First-principles data

Q: What does r2SCAN give for the (210) facet of beta-KSiH3?
A: The specific surface energy is 0.18 J/m^2.

Q: What does PBEsol give for the (10-10) facet of SrPt2Ge (space group P63/mmc) (3.8 Å slab)?
A: The specific surface energy is 1.58 J/m^2.

Task: estimate the r2SCAN result for Cu3MoO3F3 (space group R3).
Answer: phonon frequency ω of the mode with the highest Raman intensity 746 cm⁻¹, integrated intensity of the strongest Raman line as a percentage of the total 53, differential Raman cross section per unit volume of the strongest line 61000 ×10⁻⁹ per cm per sr, total Raman scattering efficiency 110000 ×10⁻⁹ per cm per sr and isotropic average of the electronic dielectric tensor 9.33

Task: estimate the r2SCAN+rVV10 result for Cs3Ag3Sb2 (space group R-3m).
Answer: electron eff. mass (ab plane) 0.34 m_e and effective mass of electrons along the crystallographic c axis 0.76 m_e